DFT results

compound  symmetry  functional  Debye temperature Θ_D from the average sound velocity [K]
YAlO3  Imma  SevenNet-0 (machine-learned potential)  619.2
AgZn₃Cu₂Y₆  No. 107  DFT (r2SCAN)  281.1
ordered Sn₀.₅Ge₀.₂₅Si₀.₂₅  No. 160  DFT (PBEsol)  267.7
Al₄Rh₃W  No. 47  hybrid DFT (HSE06)  497.9
Sr₂OBr₂  No. 72  DFT (PBEsol)  183.6
Rh₅RuMoTa  No. 38  MACE-MPA-0 (machine-learned potential)  449.7
YInSc₂N₄  No. 65  DFT (r2SCAN)  653.0
In₃PSb₂  No. 156  DFT (PBEsol)  212.4
ordered Cs₀.₇₅Na₀.₂₅O₂  No. 12  DFT (r2SCAN)  156.6
Sr3Sc2Li2O5Se2  I4/mmm  DFT (PBEsol)  431.3
Ir₃FeTa₂  No. 65  DFT (PBEsol)  386.8
WPtBaO₆  No. 149  DFT (LDA)  288.9